Computed values

Crystal	Space group	Theory	Remark	Magnetic moment per formula unit [μB]
TlCuMnO₂	Pnma	PBE+U	-	0.00
NiPt2	Fm-3m	PBE	another spin order may be lower	1.68